Computed values

YRh3C (Pm-3m) by DFT (PBEsol) => V/N 14.0 Å³ per atom
NaNSe3 (R-3c) by revPBE (remark: doubtful: it relaxed to a cell whose proportions differ from the given one's by over 8%) => lowest optical-branch frequency at the BZ center (negative for an imaginary mode) -79.98 cm-1
Cd5Se4Te (I-4m2) by mBJ => directional harmonic mean hole mass ⟨1/m_h*⟩⁻¹ 0.440 m_0
ThIr2Ge2 (P4/nmm) by anisotropic Eliashberg theory in r2SCAN => r2SCAN superconducting critical temperature from the anisotropic Eliashberg equations 5.5 K